DFT results

rhombohedral Th2CTe (space group R-3m) by r²SCAN => plasmonic quality factor −ε1/ε2 at 633 nm 0.00, R(633 nm) 36 %, daylight transmittance at a film thickness of 10 nm 49 %
tetragonal magnesium tin phosphide MgSnP (space group P4/nmm) by r2SCAN+D3(BJ) => theoretical band-gap energy 0.00 eV
monoclinic silver gold sulfide AgAuS (space group C2/m) by HSE06 => theoretical direct gap Eg^dir 1.67 eV, theoretical band gap with SOC 1.55 eV
tetragonal intermetallic Ti4Re2Hg (space group P4/nmm) by r2SCAN+rVV10 => ρ_calc 11.04 g cm⁻³, E_coh 5.49 eV/atom, D(EF) 0.47 per eV per atom